DFT results

SrCa3Br4F4 (P4mm)
functional: vdW-DF3-opt2
magnetic moment: 0.00 μB per formula unit

orthorhombic IrMoNb2O8 (Imm2)
functional: PBEsol
remark: another spin order may be lower
magnetic moment: 1.0 μB per formula unit

cubic LiNaS (P213)
functional: vdW-DF3-opt2
magnetic moment: 0.00 μB per formula unit

hexagonal delafossite copper scandium oxide
functional: PBE
magnetic moment: 0.00 μB per formula unit